* orthorhombic AuMn₅Ti₆ in Immm: r2SCAN + SOC magnetic hardness parameter 0.97, bound on the energy product 34 kJ/m³, spin magnetisation 0.41 T